- CuGa₂AsTe₂ (#119), carbon on the arsenic site (CAs): hybrid DFT (HSE06) (0/-) acceptor level above the valence band 0.03 eV, (0/-) acceptor level below the conduction band 0.91 eV
- VPd₄Pt₄ (#139): DFT (r2SCAN) plasma energy 4.72 eV, RMS Fermi velocity 3.22 ×10⁵ m/s, bulk resistivity × electron mean free path 8.28 ×10⁻¹⁶ Ω m², ω_p,min 4.50 eV, ω_p,max 4.82 eV, ρλ product along the best axis 8.05 ×10⁻¹⁶ Ω m²
- Ba₄CaF₁₀ (#87), conduction electrons: r2SCAN with spin–orbit coupling Seebeck coefficient at 600 K and a carrier concentration of 1e+18 cm⁻³ -530 μV/K, Seebeck coefficient at 600 K and a carrier concentration of 1e+19 cm⁻³ -335 μV/K, Seebeck coefficient at 600 K and a carrier concentration of 1e+20 cm⁻³ -168 μV/K, Seebeck coefficient at 600 K and a carrier concentration of 1e+21 cm⁻³ -70 μV/K
- Eu₄As₂O (#139): r2SCAN+rVV10 As-site V_zz -5.91 ×10²¹ V/m², electric field gradient asymmetry η at the arsenic nucleus 0.00, magnitude of the As quadrupole coupling constant 44.5 MHz, highest NQR transition frequency for As 22.2 MHz, O-site V_zz 4.36 ×10²¹ V/m², electric field gradient asymmetry η at the oxygen nucleus 0.00
- HfTaNb₃ (#63): DFT (r2SCAN) electronic density of states N(E_F) with SO coupling 1.44 per eV per atom, cohesive energy including spin-orbit coupling 6.46 eV atom⁻¹
- RbCu2TaTe4 (Ama2), holes: HSE06 with spin–orbit coupling maximum power factor divided by relaxation time at 300 K 7.0 ×10¹⁰ W/(m K² s), maximum power factor divided by relaxation time at 600 K 17 ×10¹⁰ W/(m K² s), maximum power factor divided by relaxation time at 900 K 25 ×10¹⁰ W/(m K² s)
- BaV₁₃O₁₈ (#1): DFT (r2SCAN) θ_CW -669 K
- CoAlF₅ (#12): r2SCAN+U atomic volume 12 Å3/atom